DFT results

1. paracostibite (cobalt sulfoantimonide), hydrogen interstitial defect (Hᵢ): r2SCAN with HSE06 band edges (+/0) level relative to the valence band maximum 0.99 eV, (+/0) level's depth below the conduction band minimum 0.01 eV
2. protactinium vanadium chloride PaVCl₆ in C2/m: r2SCAN+U+rVV10 E_hull 47 meV/atom, crystallographic density Dx 3.90 g/cm³, formation energy E_f calculated with spin–orbit coupling (SOC) -1.938 eV/atom
3. ordered Mg₂.₅Zn₀.₅Au₂ in P4/mmm: r2SCAN meta-GGA CIE L* 95, colour parameter a* 0.00, b* coordinate in CIELAB colour space 1, C*ab 1
4. silver copper plutonium oxide AgCuPuO₅ in C2/c: r2SCAN+U E_hull 124 meV/atom, crystallographic density Dx 7.15 g/cm³, formation energy E_f calculated with spin–orbit coupling (SOC) -1.592 eV/atom
5. intermetallic NiPt₃ in P4/mmm, neutral nickel vacancy defect (Vac_{Ni}), Ni-rich: r2SCAN meta-GGA formation energy before relaxation 1.52 eV, change in total magnetic moment -1.4 Bohr magnetons
6. Zn2IBr3 in Pmm2: r2SCAN+rVV10 E_hull 12 meV/atom, energy of cohesion 2.46 eV/atom, crystallographic density Dx 4.60 g/cm³, formation energy E_f calculated with spin–orbit coupling (SOC) -0.908 eV/atom
7. bismuth vanadium telluride Bi₄VTe₇ in P3̄m1: r2SCAN+rVV10 absolute difference between majority- and minority-spin VBM energies 0.35 eV, opposite-spin CBM relative to the overall CBM 0.01 eV
8. CsTlAl2Cl8 in R-3: r2SCAN+rVV10 electric field gradient Vzz at Al -0.142 ×10²¹ V/m², (Vxx − Vyy)/Vzz at the Al site 0.00, Al quadrupolar coupling constant CQ (absolute value) 0.503 MHz, highest ν_NQR(Al) 0.151 MHz
9. Mn3Si in Pm-3n: HISS (remark: doubtful; without LO-TO splitting) maximum zone-center phonon frequency (no LO-TO splitting) 367 cm^-1
10. magnesium zirconium nitride MgZr₅N₆ in C2/m: r2SCAN meta-GGA mean atomic volume 12 Å³ per atom
11. Ru₂Sr₂BP₂ in C2/m: r2SCAN meta-GGA electric field gradient Vzz at P 2.95 ×10²¹ V/m², (Vxx − Vyy)/Vzz at the P site 0.18
12. intermetallic Co₃Pt₇ in C2/m: r2SCAN meta-GGA magnetisation μ0M 0.72 T